Simulation summary

PtCuIn [F-43m]; r²SCAN; volume of the unit cell (12 atoms): 211.6 Å³
Al3Ga2N3As2 [#5]; PET-OMat-S+D3(BJ) (machine-learned potential); volume of the unit cell: 295.1 Å³; number of formula units Z: 2; volume per atom: 14.76 Å³
FeSiO3 [C2/c]; r²SCAN+U; volume of the unit cell: 446.4 Å³; number of formula units Z: 8; volume per atom: 11.16 Å³
BaZnIn3 [#119]; HISS; volume of the unit cell (10 atoms): 278.2 Å³
Rb3Li2I5 [#44]; r²SCAN+rVV10; volume of the unit cell: 748.0 Å³; number of formula units Z: 2; volume per atom: 37.40 Å³
CuSbN2 [I-42d]; r²SCAN; volume of the unit cell: 213.3 Å³; number of formula units Z: 4
Ge7S2Se5 [#166]; MACE-MPA-0 (machine-learned potential); volume of the unit cell (hexagonal axes, Z = 3): 922.8 Å³; volume per atom: 21.97 Å³
MgMnFeS3 [#160]; r²SCAN+rVV10; volume of the unit cell (hexagonal axes, Z = 9): 896.4 Å³; volume per atom: 16.60 Å³
TaCoP [Pnma]; PET-OMat-S (machine-learned potential); volume of the unit cell: 152.6 Å³; number of formula units Z: 4; volume per atom: 12.72 Å³
Tl2CaInBr5 [#36]; r²SCAN+rVV10; volume of the unit cell: 1256 Å³; number of formula units Z: 4; volume per atom: 34.89 Å³
Mg2AuSn [P4/mmm]; GGA-PBEsol; volume of the unit cell (Z = 1): 81.77 Å³
Ta2Cr3Cu [P63/mmc]; r²SCAN; volume of the unit cell: 163.3 Å³; number of formula units Z: 2; volume per atom: 13.61 Å³